First-principles data

| Crystal | Symmetry | System | Theory | Result |
|---|---|---|---|---|
| tetragonal Ge1 S3 Sc4 | P4/mmm, No. 123 | spin-orbit: if heavy | isotropic Eliashberg theory in r²SCAN | isotropic Eliashberg T_c (r2SCAN, SOC-corrected where applicable) 2.0 K |
| orthorhombic Ge2 Si6 Ti1 V3 | C222, No. 21 | spin-orbit: if heavy | isotropic Eliashberg theory in r²SCAN | isotropic Eliashberg T_c (r2SCAN, SOC-corrected where applicable) 0.0 K |
| trigonal Ag3 Cs2 | P-3m1, No. 164 | spin-orbit: if heavy | isotropic Eliashberg theory in r²SCAN | isotropic Eliashberg T_c (r2SCAN, SOC-corrected where applicable) 0.4 K |
| cubic Cr1 N2 Rb1 | Fd-3m, No. 227 | spin-orbit: if heavy | isotropic Eliashberg theory in r²SCAN | isotropic Eliashberg T_c (r2SCAN, SOC-corrected where applicable) 2.8 K |
| Sc3ZrON3 | Pm-3m | spin-orbit: if heavy | isotropic Eliashberg theory in r²SCAN | isotropic Eliashberg T_c (r2SCAN, SOC-corrected where applicable) 0.5 K |
| LaScSb2 | R-3m | spin-orbit: if heavy | Eliashberg theory (on r²SCAN's linear response, with PBEsol's spin-orbit correction) | isotropic Eliashberg T_c (r2SCAN, SOC-corrected where applicable) 0.0 K; superconducting transition temperature from anisotropic Eliashberg theory in r2SCAN, including any correction for spin-orbit coupling 0.0 K; r2SCAN e-ph coupling parameter λ (incl. SOC correction, if any) 0.10; α²F-weighted log-average phonon energy from r2SCAN, including any correction for SOC 15.0 meV; r2SCAN electronic specific heat coefficient γ, including any spin-orbit correction 1.30 mJ/(mol K²); product λ⟨ω²⟩ of EPC constant and mean square phonon frequency 30 meV² |
| rhombohedral C2 Nb1 Zr1 | R-3m, No. 166 | - | isotropic Eliashberg theory in r²SCAN | isotropic Eliashberg T_c (r2SCAN, SOC-corrected where applicable) 6.6 K |